PBEsol+DMFT predicts that Ru4FeGa5 in P4/mmm has a Sommerfeld constant of 40.65 mJ/(mol K²).
PBEsol+DMFT gives CuAgRhI6 in R3 a Sommerfeld constant of 28.026 mJ/(mol K²).
r2SCAN+U predicts that NiFeGaO4 in Imma has a constant-volume heat capacity at 50 K of 11.2 J/(mol K), a constant-volume heat capacity at 100 K of 44.1 J/(mol K), a constant-volume heat capacity at 200 K of 101.5 J/(mol K), a constant-volume heat capacity at 298 K of 132.3 J/(mol K), a constant-volume heat capacity at 600 K of 161.7 J/(mol K) and a constant-volume heat capacity at 1000 K of 170.1 J/(mol K).
DFT (r2SCAN) predicts that Y4CPSe2 in P2/m has a distance to the convex hull of 17 meV/atom, an atomisation energy per atom of 5.78 eV per atom, a Fermi-level density of states of 0.23 per eV per atom, a Sommerfeld constant without mass enhancement of 4.40 mJ/(mol K²) and a density of 5.28 g/cm³.
DFT (r2SCAN) gives La2Co2Ga2N in C2/m a distance to the convex hull of 138 meV/atom, an atomisation energy per atom of 4.62 eV per atom, a Fermi-level density of states of 0.34 per eV per atom, a Sommerfeld constant without mass enhancement of 5.60 mJ/(mol K²) and a density of 7.04 g/cm³.
r2SCAN+rVV10 predicts that glassy Zn0.5In0.39Sn0.11O1.3 (remark: a learned potential made the glass) has a phonon entropy Sph (T = 300 K) of 2.75 k_B per atom and a zero-point energy per atom of 59.4 meV/atom.
PBEsol+DMFT gives Sr3MnN3 in P63/m (+0.5% equibiaxial strain in (0001)) a Sommerfeld constant of 46.613 mJ/(mol K²).
PBEsol+DMFT gives TiIrCoAl in P4mm a Sommerfeld constant of 6.904 mJ/(mol K²).
PET-OMAD-S (machine-learned potential) predicts that LiZnN in F-43m has a lowest zone-center optical phonon frequency (negative if imaginary) of 342.2 cm-1, a mean coefficient of linear thermal expansion at T = 300 K of 13.89 ×10⁻⁶ K⁻¹, a thermodynamic Grüneisen parameter γth at 300 K of 1.539, a Cp at 300 K of 58.44 J/(mol K) and a standard entropy at 298.15 K of 54.03 J/(mol K).
PBEsol+DMFT gives TiAl3 in P-1 a Sommerfeld constant of 4.432 mJ/(mol K²).
DFT (r2SCAN) gives YSc2Zr3N6 in C2/m a distance to the convex hull of 26 meV/atom, an atomisation energy per atom of 6.87 eV per atom, a Fermi-level density of states of 0.25 per eV per atom, a Sommerfeld constant without mass enhancement of 7.0 mJ/(mol K²) and a density of 6.08 g/cm³.
harmonic phonons (r2SCAN+U, with PBEsol+U's Born charges) predicts that BaPr2NiO5 in Immm (element: Ba) has an upper limit over lower limit of the lowest-frequency gap in the r2SCAN+U phonon spectrum (set to 1 without a gap) of 1.21, a zero-point vibrational energy (ZPVE) calculated with r2SCAN+U of 48.6 meV/atom, a vibrational entropy at 298 K (r2SCAN+U) of 238.5 J/(mol K), a CV at 298 K (harmonic, r²SCAN+U) of 191.7 J/(mol K), a phonon band centre of Ba (r2SCAN with a Hubbard U correction) of 78 cm-1 and an average force constant of barium (r²SCAN+U) of 65 N/m.
PBEsol+DMFT predicts that HfVS2Se2 in P-3m1 has a Sommerfeld constant of 23.538 mJ/(mol K²).
r2SCAN+rVV10 gives glassy Sn0.13Sb0.08Te0.79 (remark: a learned potential made the glass) a phonon entropy Sph (T = 300 K) of 6.22 k_B per atom and a zero-point energy per atom of 15.9 meV/atom.
DFT (r2SCAN) predicts that ZrSiN2O in Cc has a lowest zone-center optical phonon frequency (negative if imaginary) of 123.8 cm-1, a mean coefficient of linear thermal expansion at T = 300 K of -0.864 ×10⁻⁶ K⁻¹, a thermodynamic Grüneisen parameter γth at 300 K of -0.185, a Cp at 300 K of 81.70 J/(mol K) and a standard entropy at 298.15 K of 76.70 J/(mol K).
DFT (r2SCAN) predicts that Zr6CoAs2 in P-62m has a distance to the convex hull of 11 meV/atom, an atomisation energy per atom of 5.74 eV per atom, a Fermi-level density of states of 0.78 per eV per atom, a Sommerfeld constant without mass enhancement of 16.47 mJ/(mol K²) and a density of 7.21 g/cm³.
PBEsol+DMFT gives ordered Zr0.5Ti0.5Co in Fm-3m ((111) in-plane biaxial strain of -2.4%, no out-of-plane cell relaxation) a Sommerfeld constant of 9.254 mJ/(mol K²).
DFT (r2SCAN) gives Cm6ZrO12 in R-3 a distance to the convex hull of 0.0 meV/atom, an atomisation energy per atom of 6.72 eV per atom, a Fermi-level density of states of 0.35 per eV per atom, a Sommerfeld constant without mass enhancement of 0.99 ×10⁻⁴ k_B/K per atom, a density of 10.49 g/cm³ and a M_tot of 40 μB per formula unit.
DFT (r2SCAN) predicts that LaAgGa in P-6m2 has a distance to the convex hull of 24 meV/atom, an atomisation energy per atom of 3.75 eV per atom, a Fermi-level density of states of 0.43 per eV per atom, a Sommerfeld constant without mass enhancement of 3.06 mJ/(mol K²) and a density of 7.30 g/cm³.
DFT (r2SCAN) gives GaAlO3 in R3c a lowest zone-center optical phonon frequency (negative if imaginary) of 200.8 cm-1, a mean coefficient of linear thermal expansion at T = 300 K of 5.720 ×10⁻⁶ K⁻¹, a thermodynamic Grüneisen parameter γth at 300 K of 1.338, a Cp at 300 K of 86.00 J/(mol K) and a standard entropy at 298.15 K of 64.45 J/(mol K).
DFT (r2SCAN) gives Nb in P-1 a distance to the convex hull of 174 meV/atom, an atomisation energy per atom of 6.26 eV per atom, a Fermi-level density of states of 1.06 per eV per atom, a Sommerfeld constant without mass enhancement of 2.49 mJ/(mol K²) and a density of 8.32 g/cm³. Experiment gives Nb (Im-3m) a cohesive energy of 733 kJ/mol (sublimation enthalpy to atoms), a Sommerfeld coefficient of 7.81 mJ/(mol K²) and a density of 8.57 g/cm³ (at STP).
PBEsol+DMFT gives Fe4Al3Si in P4/mmm a Sommerfeld constant of 34.616 mJ/(mol K²).
DFT (r2SCAN) predicts that MnCuSb in F-43m has a constant-volume heat capacity at 50 K of 26.7 J/(mol K), a constant-volume heat capacity at 100 K of 53.7 J/(mol K), a constant-volume heat capacity at 200 K of 68.4 J/(mol K), a constant-volume heat capacity at 298 K of 71.7 J/(mol K), a constant-volume heat capacity at 600 K of 74.1 J/(mol K) and a constant-volume heat capacity at 1000 K of 74.7 J/(mol K).
DFT (r2SCAN) predicts that LaMg4Ir in Pmma has a distance to the convex hull of 9 meV/atom, an atomisation energy per atom of 3.32 eV per atom, a Fermi-level density of states of 0.50 per eV per atom, a Sommerfeld constant without mass enhancement of 7.02 mJ/(mol K²), a density of 5.08 g/cm³ and a formation energy with SOC of -0.330 eV per atom.